We ran WC on AlGa2P2Sb (I-4m2) and found that its mean electron mass is 0.10 m_e.